With r²SCAN+rVV10, we obtain for trigonal Ni2InTe3 (P-3m1, No. 164) a 3d-projected electron count per Ni site in the occupied bands of 8.9, a centroid of the occupied Ni 3d PDOS (E_F = 0) of -2.43 eV, a 5s-projected electron count per In site in the occupied bands of 1.6, a centroid of the occupied In 5s PDOS (E_F = 0) of -4.93 eV, a 5p-projected electron count per In site in the occupied bands of 1.7 and a 5s-projected electron count per Te site in the occupied bands of 1.8. Calculations on tetragonal Ca2Cu3GaAl4 (P-4m2, No. 115) with r²SCAN yield a 3d-projected electron count per Cu site in the occupied bands of 9.7, a centroid of the occupied Cu 3d PDOS (E_F = 0) of -3.47 eV, a 4s-projected electron count per Ga site in the occupied bands of 1.1, a centroid of the occupied Ga 4s PDOS (E_F = 0) of -6.94 eV, a 4p-projected electron count per Ga site in the occupied bands of 2.6 and a centroid of the occupied Ga 4p PDOS (E_F = 0) of -3.26 eV. With r²SCAN+rVV10, we obtain for triclinic C14H20AuNS (P-1, No. 2) a 2p-projected electron count per C site in the occupied bands of 2.9, a VBM-referenced center of mass of the occupied C 2p partial DOS of -5.15 eV, a 3p-projected electron count per S site in the occupied bands of 4.4 and a VBM-referenced center of mass of the occupied S 3p partial DOS of -2.39 eV. Calculations on SrAg2Zn4 (I4/mmm) with r²SCAN yield a 4d-projected electron count per Ag site in the occupied bands of 9.9, a centroid of the occupied Ag 4d PDOS (E_F = 0) of -4.99 eV, a 3d-projected electron count per Zn site in the occupied bands of 10 and a centroid of the occupied Zn 3d PDOS (E_F = 0) of -7.52 eV. With r²SCAN+rVV10, we obtain for monoclinic CsRh5Te8 (C2/m, No. 12) a 5p-projected electron count per Te site in the occupied bands of 4.2 and a centroid of the occupied Te 5p PDOS (E_F = 0) of -3.61 eV. Calculations on orthorhombic FeAl3 (Cmcm, No. 63) with r²SCAN yield a 3d-projected electron count per Fe site in the occupied bands of 7.1, a centroid of the occupied Fe 3d PDOS (E_F = 0) of -1.95 eV, a 3p-projected electron count per Al site in the occupied bands of 2.2 and a centroid of the occupied Al 3p PDOS (E_F = 0) of -4.16 eV. With r²SCAN, we obtain for rhombohedral NaOsO3 (R3, No. 146) a 5d-projected electron count per Os site in the occupied bands of 5.4, a VBM-referenced center of mass of the occupied Os 5d partial DOS of -5.35 eV, a 2p-projected electron count per O site in the occupied bands of 4.8 and a VBM-referenced center of mass of the occupied O 2p partial DOS of -3.68 eV. With r²SCAN, we obtain for Sr2Zn4InSi3 (P-4m2) a 3p-projected electron count per Si site in the occupied bands of 3.9 and a centroid of the occupied Si 3p PDOS (E_F = 0) of -2.85 eV. With r²SCAN+rVV10, we obtain for monoclinic BiSn4Se7 (Cm, No. 8) a 4p-projected electron count per Se site in the occupied bands of 4.5 and a centroid of the occupied Se 4p PDOS (E_F = 0) of -3.03 eV. With r²SCAN+U, we obtain for monoclinic Sr2WMoO6 (P21/c, No. 14) a 5d-projected electron count per W site in the occupied bands of 3.3, a VBM-referenced center of mass of the occupied W 5d partial DOS of -5.64 eV, a 4d-projected electron count per Mo site in the occupied bands of 4.1, a VBM-referenced center of mass of the occupied Mo 4d partial DOS of -3.95 eV, a 2p-projected electron count per O site in the occupied bands of 5.1 and a VBM-referenced center of mass of the occupied O 2p partial DOS of -4.83 eV. With r²SCAN, we obtain for tetragonal Sc2PdPt9 (P4/mmm, No. 123) a 3d-projected electron count per Sc site in the occupied bands of 1.8, a centroid of the occupied Sc 3d PDOS (E_F = 0) of -3.25 eV, a 4d-projected electron count per Pd site in the occupied bands of 9.3, a centroid of the occupied Pd 4d PDOS (E_F = 0) of -2.62 eV, a 5d-projected electron count per Pt site in the occupied bands of 9.0 and a centroid of the occupied Pt 5d PDOS (E_F = 0) of -3.40 eV. Calculations on triclinic BiSbCl6 (P1, No. 1) with r²SCAN+rVV10 yield a 3p-projected electron count per Cl site in the occupied bands of 5.4 and a VBM-referenced center of mass of the occupied Cl 3p partial DOS of -1.86 eV. Calculations on hexagonal ZrMn6Sn4Ge2 (P6/mmm, No. 191) with r²SCAN yield a 4d-projected electron count per Zr site in the occupied bands of 3.2, a centroid of the occupied Zr 4d PDOS (E_F = 0) of -2.05 eV, a 3d-projected electron count per Mn site in the occupied bands of 5.8, a centroid of the occupied Mn 3d PDOS (E_F = 0) of -2.44 eV, a 5s-projected electron count per Sn site in the occupied bands of 1.5 and a centroid of the occupied Sn 5s PDOS (E_F = 0) of -7.58 eV. With r²SCAN, we obtain for K3Tb2DyO6 (C2/m) a 2p-projected electron count per O site in the occupied bands of 5.0 and a VBM-referenced center of mass of the occupied O 2p partial DOS of -1.05 eV. With r²SCAN, we obtain for monoclinic HfO2 (P21/c) a 5d-projected electron count per Hf site in the occupied bands of 1.7, a VBM-referenced center of mass of the occupied Hf 5d partial DOS of -3.42 eV, a 2p-projected electron count per O site in the occupied bands of 4.9 and a VBM-referenced center of mass of the occupied O 2p partial DOS of -2.42 eV. With r²SCAN, we obtain for Sc2WRu3 (P-3m1) a 3d-projected electron count per Sc site in the occupied bands of 1.8, a centroid of the occupied Sc 3d PDOS (E_F = 0) of -2.73 eV, a 5d-projected electron count per W site in the occupied bands of 4.7, a centroid of the occupied W 5d PDOS (E_F = 0) of -3.47 eV, a 4d-projected electron count per Ru site in the occupied bands of 7.4 and a centroid of the occupied Ru 4d PDOS (E_F = 0) of -2.89 eV. With r²SCAN, we obtain for monoclinic Ca2AuAs2 (C2/m, No. 12) a 5d-projected electron count per Au site in the occupied bands of 9.7, a centroid of the occupied Au 5d PDOS (E_F = 0) of -5.66 eV, a 4s-projected electron count per As site in the occupied bands of 1.8, a centroid of the occupied As 4s PDOS (E_F = 0) of -11.31 eV, a 4p-projected electron count per As site in the occupied bands of 4.4 and a centroid of the occupied As 4p PDOS (E_F = 0) of -3.12 eV. Calculations on tetragonal Ba2Au5Ga3 (P-4m2, No. 115) with r²SCAN yield a 5p-projected electron count per Ba site in the occupied bands of 6.0, a centroid of the occupied Ba 5p PDOS (E_F = 0) of -13.62 eV, a 5d-projected electron count per Au site in the occupied bands of 9.7, a centroid of the occupied Au 5d PDOS (E_F = 0) of -4.43 eV, a 4s-projected electron count per Ga site in the occupied bands of 1.3 and a centroid of the occupied Ga 4s PDOS (E_F = 0) of -6.37 eV. Calculations on orthorhombic TaMo2B4 (Immm, No. 71) with r²SCAN yield a 5d-projected electron count per Ta site in the occupied bands of 3.9, a centroid of the occupied Ta 5d PDOS (E_F = 0) of -4.87 eV, a 4d-projected electron count per Mo site in the occupied bands of 5.1, a centroid of the occupied Mo 4d PDOS (E_F = 0) of -3.80 eV, a 2p-projected electron count per B site in the occupied bands of 2.5 and a centroid of the occupied B 2p PDOS (E_F = 0) of -5.98 eV. With r²SCAN, we obtain for monoclinic Sc4Au2In5 (P2/m, No. 10) a 5p-projected electron count per In site in the occupied bands of 2.3 and a centroid of the occupied In 5p PDOS (E_F = 0) of -2.76 eV. With r²SCAN, we obtain for monoclinic ZrV2Ni4As4 (Pm, No. 6) a 4d-projected electron count per Zr site in the occupied bands of 3.2, a centroid of the occupied Zr 4d PDOS (E_F = 0) of -3.15 eV, a 3d-projected electron count per V site in the occupied bands of 4.0, a centroid of the occupied V 3d PDOS (E_F = 0) of -1.88 eV, a 3d-projected electron count per Ni site in the occupied bands of 8.9 and a centroid of the occupied Ni 3d PDOS (E_F = 0) of -2.35 eV. With r²SCAN+rVV10, we obtain for monoclinic TlPdNpTe3 (P21/m, No. 11) a 6s-projected electron count per Tl site in the occupied bands of 1.9, a centroid of the occupied Tl 6s PDOS (E_F = 0) of -4.96 eV, a 6p-projected electron count per Tl site in the occupied bands of 1.1, a 4d-projected electron count per Pd site in the occupied bands of 9.3, a centroid of the occupied Pd 4d PDOS (E_F = 0) of -2.87 eV and a 6d-projected electron count per Np site in the occupied bands of 2.4. Calculations on monoclinic Ni3TeSe (P21/m, No. 11) with r²SCAN yield a 4p-projected electron count per Se site in the occupied bands of 4.6 and a centroid of the occupied Se 4p PDOS (E_F = 0) of -5.25 eV. Calculations on Ca2NiGe (R3m) with r²SCAN+rVV10 yield a 3d-projected electron count per Ni site in the occupied bands of 9.0, a centroid of the occupied Ni 3d PDOS (E_F = 0) of -1.78 eV, a 4s-projected electron count per Ge site in the occupied bands of 1.7, a centroid of the occupied Ge 4s PDOS (E_F = 0) of -8.72 eV, a 4p-projected electron count per Ge site in the occupied bands of 3.9 and a centroid of the occupied Ge 4p PDOS (E_F = 0) of -2.57 eV.